Simulation summary

| Compound | Symmetry | System | Method | Remark | Result | lab value |
|---|---|---|---|---|---|---|
| K2Na2PoSe | P4/nmm | - | PBEsol | doubtful | one-third of the trace of the high-frequency dielectric tensor 4.647; n_avg (long-wavelength limit, mean over directions) 2.156 | - |
| B3 aluminum phosphide | - | - | PBEsol | - | one-third of the trace of the high-frequency dielectric tensor 8.321; n_avg (long-wavelength limit, mean over directions) 2.885; optical anisotropy Δn (n_e − n_o) 0.000 | electronic permittivity 7.5 (300 K), refractive index 3 (zincblende, 298 K) |
| Cs2PtH2 | I4/mmm | - | PBEsol | - | one-third of the trace of the high-frequency dielectric tensor 5.128; n_avg (long-wavelength limit, mean over directions) 2.264 | - |
| Mg2Be3STe4 | R3m | - | PBEsol | doubtful | one-third of the trace of the high-frequency dielectric tensor 6.665; n_avg (long-wavelength limit, mean over directions) 2.582 | - |
| Cu2MgSe4Si | I-42m | - | PBEsol | doubtful | one-third of the trace of the high-frequency dielectric tensor 8.711; n_avg (long-wavelength limit, mean over directions) 2.951 | - |
| As2NaO7Y | C2 | +2% uniaxial strain along [100] | r2SCAN+D3(BJ)-ATM | - | one-third of the trace of the high-frequency dielectric tensor 2.889; n_avg (long-wavelength limit, mean over directions) 1.700 | - |
| HfO7Ta2 | Pa-3 | - | r2SCAN+D3(BJ)-ATM | - | one-third of the trace of the high-frequency dielectric tensor 3.083; n_avg (long-wavelength limit, mean over directions) 1.756; optical anisotropy Δn (n_e − n_o) 0.000 | - |
| ordered Sr0.5Ca0.5NbNO2 | I4mm | - | PBEsol | - | one-third of the trace of the high-frequency dielectric tensor 5.483; n_avg (long-wavelength limit, mean over directions) 2.342; optical anisotropy Δn (n_e − n_o) 0.098 | - |
| LiBO2 | I-42d | - | SOGGA | - | one-third of the trace of the high-frequency dielectric tensor 2.989; n_avg (long-wavelength limit, mean over directions) 1.729; optical anisotropy Δn (n_e − n_o) 0.021 | - |
| Al2CaSSe3 | Ccc2 | - | r²SCAN | - | one-third of the trace of the high-frequency dielectric tensor 5.072; n_avg (long-wavelength limit, mean over directions) 2.252 | - |
| SrMg2PAs | Cm | - | PBEsol | - | one-third of the trace of the high-frequency dielectric tensor 8.438; n_avg (long-wavelength limit, mean over directions) 2.905 | - |
| CsNaNb2O6 | Pm | - | r²SCAN | - | one-third of the trace of the high-frequency dielectric tensor 3.978; n_avg (long-wavelength limit, mean over directions) 1.995 | - |
| N2SnSr | I-42d | - | PBEsol | doubtful | one-third of the trace of the high-frequency dielectric tensor 6.535; n_avg (long-wavelength limit, mean over directions) 2.556 | - |
| tetragonal strontium stannate | I4/mcm | - | PBEsol+U+D3(BJ)-ATM | - | one-third of the trace of the high-frequency dielectric tensor 4.395; n_avg (long-wavelength limit, mean over directions) 2.096; optical anisotropy Δn (n_e − n_o) 0.021 | - |
| Ba2O3Sr | Cmcm | - | LDA | - | one-third of the trace of the high-frequency dielectric tensor 4.456; n_avg (long-wavelength limit, mean over directions) 2.111 | - |
| MgS6V2 | C2/m | +3% biaxial strain in the (001) plane, other dimensions held | r²SCAN | doubtful | one-third of the trace of the high-frequency dielectric tensor 8.676; n_avg (long-wavelength limit, mean over directions) 2.946 | - |
| MgTiO3 | Pm-3m | - | PBEsol | - | one-third of the trace of the high-frequency dielectric tensor 6.413; n_avg (long-wavelength limit, mean over directions) 2.532; optical anisotropy Δn (n_e − n_o) 0.000 | MgTiO3 (geikielite (hexagonal), R-3): refractive index 2.19 (mean index) |
| β-thorium tetrachloride | - | - | PBEsol | - | one-third of the trace of the high-frequency dielectric tensor 3.922; n_avg (long-wavelength limit, mean over directions) 1.980; optical anisotropy Δn (n_e − n_o) -0.103 | - |
| BiCaCuTe3 | P21/m | - | PBEsol | doubtful | one-third of the trace of the high-frequency dielectric tensor 14.91; lattice thermal conductivity (κ_xx + κ_yy + κ_zz)/3 at room temperature 0.754 W/(m K); isotopically pure lattice thermal conductivity κ_pure at room temperature, averaged over x, y and z 0.755 W/(m K); n_avg (long-wavelength limit, mean over directions) 3.861 | - |
| SiGe5N8 | Cc | - | PBEsol | - | one-third of the trace of the high-frequency dielectric tensor 5.029; n_avg (long-wavelength limit, mean over directions) 2.243 | - |
| CaTaVO6 | Cm | - | PBEsol | - | one-third of the trace of the high-frequency dielectric tensor 3.446; n_avg (long-wavelength limit, mean over directions) 1.856 | - |
| CdNa2Se4Sn | I-4 | - | PBEsol | - | one-third of the trace of the high-frequency dielectric tensor 5.525; n_avg (long-wavelength limit, mean over directions) 2.351 | - |
| Na2CdGeSe3S | Cm | - | PBEsol | - | one-third of the trace of the high-frequency dielectric tensor 6.697; n_avg (long-wavelength limit, mean over directions) 2.588 | - |
| O3SZn4 | I-42m | at 8 GPa | PBEsol | doubtful | one-third of the trace of the high-frequency dielectric tensor 5.692; n_avg (long-wavelength limit, mean over directions) 2.386 | - |